Calculated properties

CsRbSe2 (space group #189) by r2SCAN+rVV10 => unit cell volume 493.0 Å³, number of formula units Z 3
delta3-MoN by PET-OMat-S (machine-learned potential) => cell volume V 161.8 Å³, number of formula units Z 8, volume per atom 10.11 Å³
YbPdIn2 (space group Cmcm) by r²SCAN => conventional cell volume (16 atoms) 356.6 Å³
CoPdPt3Ni4 (space group #42) by PBEsol => unit cell volume 455.1 Å³, number of formula units Z 4
ordered In0.25Ga0.75As (space group #8) by rSCAN => conventional cell volume 387.1 Å³, number of atoms in the cell 16
Yb2Y2Sb3 (space group #199) by r²SCAN => cell volume V (Z = 4) 794.1 Å³
MgScRh (space group I4mm) by optPBE-vdW => cell volume V 112.1 Å³, number of formula units Z 2
BaMgO2 (space group P4/mmm) by rigid-ion Morse (force field) => conventional cell volume 65.82 Å³, number of atoms in the cell 4, volume per atom 16.46 Å³
W2Ga2BC (space group #38) by PET-MAD-S 1.6 (machine-learned potential) => unit cell volume 154.7 Å³, number of atoms in the cell 12, volume per atom 12.89 Å³
CaAg2Ga2 (space group #139) by r²SCAN => cell volume (10 atoms) 204.7 Å³
ordered Ga0.5In0.5S (space group #160) by LDA => unit cell volume (hexagonal axes, 12 atoms) 243.3 Å³
In4BPSb4 (space group #160) by r²SCAN => volume of the unit cell (hexagonal axes, Z = 3) 895.6 Å³
ThSnS (space group P4/nmm) by r²SCAN => unit cell volume (6 atoms) 149.6 Å³, volume per atom 24.94 Å³
36H-SiC (space group #156) by EDIP (force field) => volume of the conventional unit cell 747.2 Å³, number of atoms in the cell 72, volume per atom 10.38 Å³
In2Al5P3As4 (space group #160) by HSE06 => volume of the conventional unit cell (hexagonal axes) 979.8 Å³, number of atoms in the cell 42
SnNb3C2Ge2 (space group #156) by LDA => cell volume V (Z = 1) 137.9 Å³, volume per atom 17.23 Å³